First-principles data

When MgZn₃Te₄ in I4̄2m (temperature: 300, mass of: Mg, mass: 65.4) is calculated with Boltzmann equation in r2SCAN+rVV10, with Mg's mass set to 65.4, the κ_l,avg (300 K, BTE, r2SCAN, mass of one element modified) is 12.27 W/(m K), the largest principal value of the r2SCAN BTE lattice thermal conductivity tensor at 300 K with the mass of one element artificially altered is 12.44 W/(m K), the lowest directional κ_L at 300 K (r2SCAN, phonon BTE, mass of one element altered) is 11.94 W/(m K), the κ_L,max/κ_L,min at 300 K (r²SCAN, BTE, mass of one element modified) is 1.04, the κ_lat (avg., isotopically pure, 300 K, r2SCAN-BTE, mass of one element modified) is 12.63 W/(m K) and the r²SCAN BTE mode-averaged phonon linewidth normalized by frequency at 300 K with mass substitution on one element is 1.08 %.

When BeCdGe₂As₄ in I4̄ (temperature: 300, grain: 20, mass of: Be, mass: 72.6) is calculated with Boltzmann equation in r2SCAN, with Be's mass set to 72.6, the κ_l,avg (300 K, BTE, r2SCAN, mass of one element modified) is 11.36 W/(m K), the largest principal value of the r2SCAN BTE lattice thermal conductivity tensor at 300 K with the mass of one element artificially altered is 11.65 W/(m K), the lowest directional κ_L at 300 K (r2SCAN, phonon BTE, mass of one element altered) is 10.80 W/(m K), the κ_L,max/κ_L,min at 300 K (r²SCAN, BTE, mass of one element modified) is 1.08, the κ_lat (avg., isotopically pure, 300 K, r2SCAN-BTE, mass of one element modified) is 11.56 W/(m K) and the r²SCAN BTE mode-averaged phonon linewidth normalized by frequency at 300 K with mass substitution on one element is 0.82 %.

We ran Boltzmann equation in r2SCAN, with Se's mass set to 32 on Y₂SiSe in I4₁/amd (temperature: 300, mass of: Se, mass: 32.0) (remark: without scattering by electrons; metallic, and in good metals electrons carry most of the heat; the lattice part leaves out scattering by electrons, so may be too high) and found that its κ_l,avg (300 K, BTE, r2SCAN, mass of one element modified) is 18.18 W/(m K), its largest principal value of the r2SCAN BTE lattice thermal conductivity tensor at 300 K with the mass of one element artificially altered is 20.68 W/(m K), its lowest directional κ_L at 300 K (r2SCAN, phonon BTE, mass of one element altered) is 13.18 W/(m K), its κ_L,max/κ_L,min at 300 K (r²SCAN, BTE, mass of one element modified) is 1.57, its κ_lat (avg., isotopically pure, 300 K, r2SCAN-BTE, mass of one element modified) is 18.28 W/(m K) and its κ_L along a at 300 K (BTE, r2SCAN, one element's mass modified) is 20.68 W/(m K).

When wurtzite-stannite Cu₂ZnSiSe₄ (temperature: 300, mass of: Si, mass: 72.6) is calculated with Boltzmann equation in r2SCAN, with Si's mass set to 72.6, the κ_l,avg (300 K, BTE, r2SCAN, mass of one element modified) is 5.46 W/(m K), the largest principal value of the r2SCAN BTE lattice thermal conductivity tensor at 300 K with the mass of one element artificially altered is 6.04 W/(m K), the lowest directional κ_L at 300 K (r2SCAN, phonon BTE, mass of one element altered) is 4.76 W/(m K), the κ_L,max/κ_L,min at 300 K (r²SCAN, BTE, mass of one element modified) is 1.27, the κ_lat (avg., isotopically pure, 300 K, r2SCAN-BTE, mass of one element modified) is 5.50 W/(m K) and the r²SCAN BTE mode-averaged phonon linewidth normalized by frequency at 300 K with mass substitution on one element is 2.20 %.